Simulation summary

We ran r²SCAN on a disordered solid solution of Co₂Mn₀.₂₅Ta₀.₇₅Al (Fm3̄m) and found that its mixing enthalpy is -6.0 meV/atom, its interaction parameter Ω is -0.128 eV per shared site, its net spin magnetization is 0.62 Bohr magnetons per atom, its D_calc is 9.67 g/cm³ and its excess volume relative to Vegard's law is 0.6 %.
When La₂Pd (Fd3̄m) is calculated with r²SCAN, the bulk elastic modulus is 47 GPa.
When InSiTe3 (C2/m) is calculated with r2SCAN+rVV10, the bulk modulus divided by modulus of rigidity is 1.77, the longitudinal sound velocity vL is 2.88 km s⁻¹, the speed of sound (transverse waves) is 1.64 km s⁻¹, the Debye velocity is 1.82 km s⁻¹, the TD is 171 K and the minimum lattice contribution to the thermal conductivity is 0.34 W m-1 K-1.
We ran r2SCAN+rVV10 shifted to the HSE06 gap on Sr2ZnSbP (Cmc21) and found that its calculated absorption onset relative to the band gap is 1.29 eV, its optical absorption edge at 10 μm⁻¹ (direct transitions only) is 2.21 eV, its linear absorption coefficient (direct transitions, 589 nm) is 6.9 per μm and its photovoltaic efficiency limit of a 0.5 μm film from direct optical transitions is 6.4 %.
When neutral Cu in an interstitial position in B₂Ba₂O₆Sr (C2/m) (supercell of 33 atoms) is calculated with HSE, the calculated maximum gap around the Fermi energy is 4.289 eV, the calculated energy separation between the highest filled and lowest empty states is 0.177 eV, the net μ_spin per cell is 1 μ_B and the largest local magnetic moment (spin contribution) is 0.039 μ_B.
When La₂Sn₂Sr (P4/mbm) is calculated with r²SCAN, the ε′(633 nm) is 2.3 and the ε2 at 633 nm is 17.
When AlGaSe₄Zn (I4̄) is calculated with r²SCAN, the calculated min. direct gap is 2.532 eV.
We ran r²SCAN on NbZr₃ (Cmcm) and found that its ΔHf is 0.09 eV atom⁻¹.